Calculated properties

Within r2SCAN+rVV10, Cd30SnSe21S11 (space group Cm) is found to have a ρ_calc of 5.33 g/cc, a formation energy with respect to competing phases of 22 meV/atom and a cohesive energy E_c of 2.84 eV/atom.
rocksalt nickel(II) oxide was studied in r2SCAN+U+rVV10, where its ρ_calc equals 6.84 g/cc and its formation energy with respect to competing phases equals -96 meV/atom. When it is measured, the density is 6.7 g/cm³ (bunsenite, synthetic).
BaAg2Sn2 (space group I4/mmm) was studied in r2SCAN+rVV10, where its ρ_calc equals 7.40 g/cc, its formation energy with respect to competing phases equals -9 meV/atom, its cohesive energy E_c equals 3.55 eV/atom and its DOS at E_F equals 0.35 per eV per atom. In the lab, BaAg2Sn2 (I4/mmm) shows a density of 7.47 g/cm³ (ThCr2Si2 type, X-ray density, X-ray diffraction).
Within r2SCAN+rVV10, HgIBr (mercury(II) bromide iodide) (space group Cmc21) is found to have a ρ_calc of 6.32 g/cc, a formation energy with respect to competing phases of 6 meV/atom and a cohesive energy E_c of 1.66 eV/atom.
Within DFT (r2SCAN), MnFe2Al2 (space group I4mm) is found to have a ρ_calc of 5.62 g/cc, a formation energy with respect to competing phases of 93 meV/atom, a cohesive energy E_c of 4.12 eV/atom and a DOS at E_F of 0.70 per eV per atom.
Within DFT (r2SCAN), Au2Ag5 (space group C2/m) is found to have a ρ_calc of 12.77 g/cc, an average nearest-neighbor distance ⟨d_NN⟩ of 2.892 angstrom, a cell length a of 9.219 angstrom, a b lattice parameter of 4.088 angstrom, a length of lattice vector c of 6.498 angstrom and a conventional unit-cell parameter β of 97.65 degrees.
Within r2SCAN+rVV10, amorphous Ge6Se49Te45 (remark: a learned potential made the glass) is found to have a density d of 5.04 g/cc.
amorphous Zr0.94Hf0.06O2 was studied in r2SCAN+rVV10 (remark: a learned potential made the glass), where its density d equals 5.76 g/cc.